compound	space group	theory	result
BaCdO$_{2}$	#152	DFT-LDA	volume of the unit cell 225.0 Å³; number of atoms in the cell 12
Mg$_{4}$Rh$_{8}$AlSi$_{3}$	#221	r2SCAN meta-GGA	unit cell volume (Z = 1) 212.7 Å³; volume per atom 13.29 Å³
GaAlNP	Cm	PET-OMAD-S (machine-learned potential)	unit cell volume (Z = 4) 239.3 Å³
CsCdInBr$_{2}$Cl$_{4}$	#5	LDA+U	unit cell volume (Z = 2) 584.7 Å³
ICl$_{3}$ (iodine trichloride)	#2	r2SCAN+rVV10	conventional cell volume 236.1 Å³; number of atoms in the cell 8; volume per atom 29.51 Å³
cubic cesium hafnium bromide	-	PBEsol+D3(BJ)-ATM+SOC	volume of the unit cell 1157 Å³; number of formula units Z 4; volume per atom 32.14 Å³
IrRhZnGa	#216	TM	unit-cell volume (Z = 4) 214.8 Å³
Co$_{3}$Pt$_{2}$PdNi$_{2}$	#47	DFT (PBEsol)	volume of the unit cell 97.90 Å³; number of formula units Z 1; volume per atom 12.24 Å³
Hf$_{2}$Se$_{4}$BrCl$_{3}$	#1	PET-OMAD-S+D3(BJ) (machine-learned potential)	unit-cell volume 233.9 Å³; number of formula units Z 1
Ca2Co2Rh2IrB4	Fmmm	r2SCAN meta-GGA	volume of the unit cell 567.6 Å³; number of formula units Z 4; volume per atom 12.90 Å³
antifluorite Li2Te	Fm-3m	r2SCAN meta-GGA	unit cell volume 276.6 Å³; number of formula units Z 4
ScPS$_{4}$ (scandium thiophosphate)	#14	r2SCAN meta-GGA	unit-cell volume 630.5 Å³; number of formula units Z 4
Hf$_{3}$TiO$_{8}$	#215	revPBE	cell volume V (12 atoms) 133.6 Å³
NaCl-type lanthanum arsenide	-	DFT (PBE)	volume of the unit cell (8 atoms) 237.7 Å³
LaBiAl$_{2}$O$_{6}$	#121	PET-MAD-S 1.6 (machine-learned potential)	unit cell volume 214.8 Å³; number of formula units Z 2
In$_{3}$Na$_{5}$O$_{4}$	#25	MACE-MPA-0 (machine-learned potential)	unit cell volume (12 atoms) 219.3 Å³
MgZn$_{2}$S$_{2}$Se	#44	PET-OMat-S (machine-learned potential)	cell volume V 267.4 Å³; number of formula units Z 2; volume per atom 22.28 Å³
Na$_{2}$In$_{2}$GeS$_{6}$	#9	r2SCAN+D4	cell volume (44 atoms) 1107 Å³
Ni$_{5}$RhIn$_{3}$Ge$_{3}$	#25	r2SCAN meta-GGA	unit-cell volume 192.5 Å³; number of formula units Z 1
Ir$_{6}$Zn$_{3}$ZrAl$_{2}$	#71	PET-OMat-S (machine-learned potential)	unit cell volume (Z = 2) 349.1 Å³
B2 MgLa	Pm-3m	r2SCAN meta-GGA	cell volume 63.06 Å³; number of formula units Z 1
CuAu-ordered GaAlN$_{2}$	-	DFT (PBE)	volume of the unit cell 44.97 Å³; number of atoms in the cell 4
S$_{4}$O$_{12}$	#114	r2SCAN+D4	cell volume 426.9 Å³; number of atoms in the cell 32; volume per atom 13.34 Å³
CsNaO	#129	DFT (PBE)	unit-cell volume (6 atoms) 146.8 Å³
Sr$_{5}$Np$_{5}$O$_{19}$	#1	r2SCAN+U	unit cell volume 421.4 Å³; number of formula units Z 1
AgAlS$_{2}$ (silver aluminium sulfide)	#156	r2SCAN meta-GGA	unit cell volume (4 atoms) 73.40 Å³; volume per atom 18.35 Å³
Na3BaTa4O12	Im-3	r2SCAN meta-GGA	cell volume V 494.4 Å³; number of formula units Z 2
Mg$_{2}$HgZnO$_{4}$	#123	DFT-LDA	conventional cell volume 87.82 Å³; number of atoms in the cell 8
PtSnO	#129	r2SCAN+rVV10	unit cell volume (6 atoms) 90.84 Å³
C$_{12}$H$_{8}$Hg$_{2}$I$_{4}$N$_{6}$	#2	r2SCAN+rVV10	volume of the unit cell (Z = 1) 489.9 Å³; volume per atom 15.31 Å³
auricupride (AuCu$_{3}$)	-	HISS	volume of the conventional unit cell 53.54 Å³; number of atoms in the cell 4; volume per atom 13.39 Å³
In$_{3}$Al$_{2}$GaN$_{5}$Sb	#8	DFT (PBEsol)	unit cell volume (Z = 2) 379.8 Å³